Calculated properties

P3_221 SiO2(01-11) with a Fm-3m Cu(110) overlayer; r2SCAN+rVV10; minimum atom–atom distance between film and substrate: 2.00 Å
C2/m TaAs2(100) on P-6m2 InSe(0001); r2SCAN+rVV10; minimum atom–atom distance between film and substrate: 2.87 Å; interfacial dipole: 0.599 eV
Pm-3m TaIr3(110) on F-43m ZnTe(110), fit 2; r2SCAN+rVV10; minimum atom–atom distance between film and substrate: 2.50 Å; interfacial dipole: 0.488 eV
C2/m HgCdO2(11-1) with a Fd-3m ScNi2(100) overlayer; r2SCAN+rVV10; minimum atom–atom distance between film and substrate: 1.86 Å; interfacial dipole: -1.07 eV
Pnma LaFeO3(100) with a Pm-3m BaNbO3(110) overlayer; r2SCAN+rVV10; minimum atom–atom distance between film and substrate: 1.97 Å
P6_3/mmc Mg3BN3(10-12) with an I4/mmm Ca2ZnN2(001) overlayer; r2SCAN+rVV10; minimum atom–atom distance between film and substrate: 2.04 Å; interfacial dipole: -0.739 eV
P4/mbm KAlF4(001) with a P-6m2 WC(11-20) overlayer; r2SCAN+rVV10; minimum atom–atom distance between film and substrate: 2.89 Å; interfacial dipole: 1.84 eV
P63/mmc Ti2AlC(0001) on F-43m SiC(111)B; r2SCAN+rVV10; minimum atom–atom distance between film and substrate: 2.29 Å; interfacial dipole: -0.482 eV